Simulation summary

formula, space group, functional, result
SiC9, No. 58, r²SCAN+rVV10, volume of the conventional unit cell (40 atoms) 352.0 Å³
TiSn2 intermetallic, No. 70, AM05, unit cell volume (24 atoms) 494.4 Å³; volume per atom 20.60 Å³
Ta2CrS5Se, No. 8, rVV10, volume of the conventional unit cell (Z = 2) 356.7 Å³
LiAg4Cu intermetallic, No. 38, HISS, unit-cell volume (Z = 2) 199.1 Å³
Hf2GeO6, C2/c, r2SCAN, unit cell volume 763.9 Å³; number of formula units Z 8; volume per atom 10.61 Å³
Ba6SiGeO10, No. 121, SevenNet-0 (machine-learned potential), volume of the conventional unit cell (36 atoms) 637.4 Å³; volume per atom 17.71 Å³
Rb2SnF2Cl4, No. 12, r2SCAN, unit cell volume 482.0 Å³; number of atoms in the cell 18
copper chromium titanium oxide (CuCrTiO4), No. 2, r²SCAN+U, cell volume 835.8 Å³; number of formula units Z 10
Ba6BiB3S12, No. 14, r²SCAN-L, volume of the unit cell 2269 Å³; number of formula units Z 4; volume per atom 25.78 Å³
Mo2Re2SSe7, No. 8, rev-vdW-DF2, cell volume V (24 atoms) 483.1 Å³; volume per atom 20.13 Å³
lanthanum iron aluminum oxide (La2FeAlO6), No. 123, PBE, volume of the conventional unit cell (Z = 1) 115.0 Å³
chalcopyrite lithium aluminum telluride, -, AM05, cell volume V 482.4 Å³; number of atoms in the cell 16
PbCdTe2O6, No. 6, MACE-MPA-0 (machine-learned potential), volume of the unit cell (10 atoms) 173.5 Å³
ZrSiO4, P63mc, optPBE-vdW, volume of the conventional unit cell (Z = 2) 286.4 Å³; volume per atom 23.87 Å³
SrLaCo, Cmcm, r2SCAN, conventional cell volume 404.7 Å³; number of formula units Z 4
magnesium tin selenide (MgSn3Se4), No. 65, PET-OMat-S (machine-learned potential), unit cell volume 421.4 Å³; number of formula units Z 2; volume per atom 26.34 Å³